| Crystal | Space group | Theory | Remark | ΔE relative to the P63/mmc configuration [meV atom⁻¹] |
|---|---|---|---|---|
| CuFe$_{3}$ | Cmcm, No. 63 | BEEF-vdW | doubtful: it includes the strain energy of another functional's geometry | -73.77 |